compound & space group & case & functional & remark & result & observed \\
\hline
Cs$_{6}$HgS$_{4}$ & P6$_{3}$mc & - & r²SCAN+rVV10 & - & energy of formation -1.19 eV/atom & - \\
Ba7Sc7F34 & C2/m & - & r²SCAN & - & energy above hull 40 meV/atom; cohesive energy 5.71 eV/atom; density 4.12 g/cm³ & - \\
BaAgSeF & P4/nmm & F vacancy & r²SCAN with HSE06 band edges & - & unpaired electrons (charge +1) 0.00; unpaired electrons (charge 0) 1 & - \\
amorphous Ta59Y22Si19 oxide & - & - & r²SCAN+rVV10 & a learned potential made the glass & density 6.10 g/cm³ & - \\
Ag$_{2}$CdCl$_{6}$ & P2$_{1}$/c & - & r²SCAN+rVV10 & - & mean Bader charge (Ag) 0.85 e; mean Bader charge (Cd) 1.21 e; mean Bader charge (Cl) -0.49 e & - \\
Nd$_{3}$Si$_{2}$O$_{8}$Cl & Pnma & at a temperature of 600 K & r²SCAN & - & median free path (heat carriers) 16 nm; median speed (heat carriers) 2.8 km/s; median lifetime (heat carriers) 4.7 ps & - \\
CaPt5Sb & R-3 & - & r²SCAN & - & energy of formation -0.59 eV/atom & - \\
CsIrTe$_{2}$ & R$\bar{3}$m & uniaxially strained by +2.25% along [0001] & WC & - & computed band gap 0.73 eV & - \\
D4-ordered AgSbTe$_{2}$ & - & (100)-oriented surface & r²SCAN & - & work function 4.46 eV & - \\
CdZn$_{3}$Se$_{4}$ & Amm2 & Se on the Cd site & r²SCAN+rVV10 with HSE06 band edges & further charges may be stable & unpaired electrons (charge +2) 0.00; unpaired electrons (charge +1) 1; unpaired electrons (charge 0) 0.00; unpaired electrons (charge -2) 0.00 & - \\
Y$_{4}$MgIn$_{3}$ & I4/mmm & - & r²SCAN & - & unscreened plasma energy of free electrons 3.00 eV; least unscreened plasma energy over polarisations 2.78 eV; lowest plasmon 12.32 eV; plasmonic quality −ε1/ε2 at 633 nm 0.13; sunlight absorbed by an opaque piece 43 %; daylight through a 10 nm film 22 % & - \\
LaNb$_{7}$O$_{12}$ & P2$_{1}$/c & - & r²SCAN & - & distance to the next valence band 0.12 eV & - \\
Cd$_{3}$InAlO$_{6}$ & R3m & neutral missing O atom (site 2 of 6), 33-atom simulation cell, with respect to the elemental phases & HSE06 & doubtful: it includes the strain energy of another functional's geometry & defect formation energy 2.33 eV & - \\
Ru$_{2}$GeP & P2$_{1}$/c & - & r²SCAN & - & volume 14.0 Å³/atom & - \\
Al$_{2}$S$_{3}$ & Cc & - & HSE06 & - & computed band gap 4.01 eV & Al2S3 (wurtzite): band gap = 4.1 eV (298 K) \\
Zn$_{2}$TiF$_{8}$ & C2/m & at a temperature of 300 K & r²SCAN & - & cubic forces at classical thermal displacements percent of harmonic 20; four phonon percent of heat carrying phonons scattering 17; tunnelling percent of conductivity 18 & - \\
Li$_{2}$PbMgO$_{4}$ & I$\bar{4}$m2 & - & at 0 K, r²SCAN & - & largest clamped Pockels coefficient r 1.91 pm/V; largest clamped n³r over the permittivity along the field 0.83 pm/V; clamped n³r in the best direction 17.9 pm/V & - \\
WMoSe4 & P-6m2 & (11-28) surface & r²SCAN+rVV10 & - & surface energy 1.07 J/m2 & - \\
AuSb2 & Pa-3 & - & r²SCAN & - & mean Bader basin volume (Au) 24.0 Å³; mean Bader basin volume (Sb) 26.2 Å³ & - \\
Mg$_{3}$HfZr$_{2}$N$_{6}$ & C2/m & - & r²SCAN & - & field gradient Vzz (Hf) 4.94 ×10²¹ V/m²; field gradient's asymmetry (Hf) 0.09; quadrupole coupling size (Hf) 402 MHz; highest NQR line (Hf) 86.2 MHz; field gradient Vzz (Zr) 2.16 ×10²¹ V/m²; field gradient's asymmetry (Zr) 0.07 & - \\
Zn$_{5}$S$_{2}$Te$_{3}$ & Imm2 & - & PET-MAD-S 1.6 (machine-learned potential) & - & bulk modulus 55 GPa & - \\
CoIrAl$_{2}$ & I4/mmm & at the lattice parameters of CoNiAl$_{2}$ & r²SCAN & - & reflectance at 589 nm 50.64 %; refractive index at 589 nm 2.970; extinction coefficient at 589 nm 2.882; refractive index at 193 nm 2.461; extinction coefficient at 193 nm 1.291 & - \\
CaMnFeC$_{2}$ & I$\bar{4}$m2 & - & r²SCAN & - & unscreened plasma energy of free electrons 3.75 eV; least unscreened plasma energy over polarisations 2.77 eV; lowest plasmon 12.16 eV; sunlight absorbed by an opaque piece 54 %; daylight through a 10 nm film 43 %; width of hyperbolic range 0.00 eV & - \\
BaZrO3 & I4/mcm & Cl on O's site, site 4a at 0 0 0.25 & HSE06 & further charges may be stable & transition level above valence band (+1/0) 4.70 eV; transition level below conduction band (+1/0) 0.00 eV & - \\